| formula | symmetry | case | theory | remark | result |
|---|---|---|---|---|---|
| Sn$_{2}$Rh | Cmce | - | r2SCAN meta-GGA | - | field gradient Vzz (Rh) -0.82 ×10²¹ V/m²; field gradient's asymmetry (Rh) 0.20 |
| Ni2CuIn5 | Imm2 | - | DFT-LDA | - | volume 18.7 Å³ per atom |
| Mg$_{2}$NaRbAs$_{2}$ | P4mm | - | r2SCAN + spin-orbit coupling | - | valence spin splitting 0.00 meV; conduction spin splitting 0.00 meV; conduction spin splitting coefficient α 0.09 eV Å |
| Ga$_{2}$BP$_{3}$ | Imm2 | - | DFT (PBEsol) | - | formation energy -0.29 eV per atom |
| CuIr$_{5}$MoW$_{5}$ | Pm | W-site Re (site 5 of 5), 1 in 10 | HSE06 hybrid DFT | - | substitution energy -0.23 eV |
| NiPt2Cu3 | Pmmm | - | EAM (force field) | - | volume 12.2 Å³ per atom |
| MoVCrO$_{7}$ | P$\bar{1}$ | - | r2SCAN+U | - | largest spin moment within a sphere 2.34 μB |
| MgRh4 | I4/m | - | r2SCAN meta-GGA | - | states at the Fermi level 0.93 per eV per atom |
| GaZr$_{2}$ | P6$_{3}$/mmc | - | r2SCAN meta-GGA | - | mean Bader basin volume (Zr) 18.0 Å³; mean Bader basin volume (Ga) 23.9 Å³ |
| InAgPtSc | - | (110) surface slab, about 12 Å thick, with Hg for the outermost Ag | r2SCAN meta-GGA | - | work function 4.23 eV |
| Al$_{2}$RhRu | P4/mmm | - | r2SCAN meta-GGA | - | electrons per atom (filled shells, Ru 4d) 7.7; band centre from the Fermi level (filled shells, Ru 4d) -2.13 eV; electrons per atom (filled shells, Rh 4d) 8.5; band centre from the Fermi level (filled shells, Rh 4d) -2.86 eV; electrons per atom (filled shells, Al 3p) 2.0; band centre from the Fermi level (filled shells, Al 3p) -3.94 eV |
| SnCdAg$_{2}$Te$_{2}$Se$_{2}$ | Fmm2 | - | r2SCAN+rVV10 | - | formation energy -0.29 eV per atom |
| GaPt$_{5}$Ti | P4/mmm | - | r2SCAN meta-GGA | metallic, and in good metals electrons carry most of the heat | electronic thermal conductivity by Wiedemann Franz at 300 K 56 W/(m K); bulk over shear modulus 2.22; longitudinal sound speed 4.58 km/s; transverse sound speed 2.43 km/s; mean sound speed 2.72 km/s; Debye temperature 323 K; minimum lattice thermal conductivity 0.84 W/(m K) |
| AcCe$_{2}$K$_{3}$S$_{6}$ | C2/m | - | r2SCAN+rVV10 | - | energy above hull 4 meV/atom; cohesive energy 4.97 eV/atom; density 3.92 g/cm³; formation energy with spin-orbit coupling -2.154 eV/atom |
| PbO2 | Pnma | Nb substituting for Pb, 1 in 8 | r2SCAN meta-GGA | - | lattice constant a 7.981 Å; lattice constant b 3.572 Å; lattice constant c 5.663 Å; mean distance from the doped site to its 7 nearest neighbours 2.106 Å; change in volume per atom 0.270 % |
| Sn_In at the TiN(001)/InP(001) interface | - | 1.43×10¹⁴ per cm² | r2SCAN meta-GGA | the reference site may not be converged; an idealized interface; this method failed its lab check on Si and Ge | segregation energy (from the interior of InP) -0.55 eV |
| PdCu$_{2}$Se$_{3}$ | C2/m | - | r2SCAN meta-GGA | - | states at the Fermi level per eV per atom of its element (Cu 3d) 0.42; states at the Fermi level per eV per atom of its element (Pd 4d) 0.60; states at the Fermi level per eV per atom of its element (Se 4p) 0.83 |
| Zn$_{6}$IrRh | Pmm2 | - | r2SCAN meta-GGA | - | resistivity times mean free path along worst axis 18.9 ×10⁻¹⁶ Ω m² |
| barium metatantalate | P$\bar{3}$1m | - | r2SCAN meta-GGA | - | lowest optical phonon at the zone centre (negative if imaginary) 19.27 cm⁻¹ |
| Ta5W4 | I4/mmm | - | Eliashberg theory (on r2SCAN's linear response, with PBEsol's spin-orbit correction) | - | Sommerfeld coefficient γ in r2SCAN, with any correction for spin-orbit coupling 22.28 mJ/(mol K²); superconducting temperature by anisotropic Eliashberg theory in r2SCAN, with any correction for spin-orbit coupling 0.4 K; electron-phonon coupling λ 0.41; superconducting temperature by isotropic Eliashberg theory 0.3 K; London penetration depth without defects in r2SCAN, with any correction for spin-orbit coupling 41 nm; coherence length without defects in r2SCAN, with any correction for spin-orbit coupling 1643 nm |
| P-3m1 SrMg2Sb2(10-11) on Pmc21 ScAlN2(100) [wurtzite (11-20)] | - | - | r2SCAN+rVV10 | - | work of separation 1.05 J/m²; shortest distance across 2.04 Å; interface dipole 0.789 eV |
| Heusler ZrCo2Sn | Fm-3m | - | DFT (PBEsol) | doubtful | spin polarisation near the Fermi level 42.51 % |
| GaIn$_{2}$BP$_{3}$Sb | Amm2 | - | DFT (PBEsol) | - | shear modulus (Hill average) 41.03 GPa; Young's modulus (Hill average) 104.1 GPa; highest zone-centre vibration of the computed cell 590.7 cm⁻¹; energy of mixing from In3BP3Sb and Ga3BP3Sb in the Amm2 structure 28.03 meV/atom; Poisson's ratio (Hill average) 0.269; Vickers hardness (empirical estimate) 6.195 GPa |
| C2H8Li2N10O3 | P-1 | holes | HSE06 + spin-orbit coupling | The holes are so heavy that they may hop rather than move in bands, which the calculation assumes | highest power factor over relaxation time (300 K) 2.5 ×10¹⁰ W/(m K² s); highest power factor over relaxation time (600 K) 1.7 ×10¹⁰ W/(m K² s); highest power factor over relaxation time (900 K) 1.7 ×10¹⁰ W/(m K² s) |
| InSr$_{5}$ | C2/m | - | r2SCAN meta-GGA | - | bulk modulus 15 GPa |
| VTaCu$_{6}$Te$_{8}$ | P$\bar{4}$m2 | - | DFT (PBEsol) | - | electron effective mass 1.10 electron masses |
| cristobalite-type boron arsenate | - | B-site Be, in the growth that favours it most | r2SCAN with HSE06 band edges | further charges may be stable | formation energy with Fermi level at valence band top (charge 0) 2.35 eV; formation energy with Fermi level at valence band top (charge -1) 3.98 eV |
| In$_{7}$Pd$_{4}$La$_{3}$ | C2/m | - | r2SCAN meta-GGA | - | elastic constant (C44) 33.4 GPa; elastic constant (C55) 25.2 GPa; elastic constant (C66) 18.6 GPa; elastic constant (C15) 1.6 GPa; elastic constant (C25) -12.2 GPa; elastic constant (C35) 1.0 GPa |
| Ca2MgPd3 | R-3m | - | r2SCAN meta-GGA | - | field gradient Vzz (Ca) 0.00 ×10²¹ V/m²; field gradient Vzz (Mg) -2.10 ×10²¹ V/m²; field gradient's asymmetry (Mg) 0.00; quadrupole coupling size (Mg) 10.1 MHz; highest NQR line (Mg) 3.03 MHz; field gradient Vzz (Pd) 11.9 ×10²¹ V/m² |
| GaSb/Al$_{0.9375}$Ga$_{0.0625}$As$_{0.3125}$Sb$_{0.6875}$ heterostructure on a (001) GaSb substrate | - | - | HSE06 + spin-orbit coupling | - | electron barrier from the first layer into the second 0.275 eV; hole barrier from the first layer into the second 0.496 eV; calculated first layer's gap 0.589 eV; calculated second layer's gap 1.361 eV |
| AuMoTi$_{2}$ | P4/mmm | - | HSE06 hybrid DFT | - | calculated band gap 0.00 eV |
| SnSe$_{3}$ | P2$_{1}$/m | mobile electrons | HSE06 + spin-orbit coupling | - | Seebeck coefficient at 300 K (doping 1e+18 per cm³) 11 μV/K; Seebeck coefficient at 300 K (doping 1e+19 per cm³) 11 μV/K; Seebeck coefficient at 300 K (doping 1e+21 per cm³) -34 μV/K |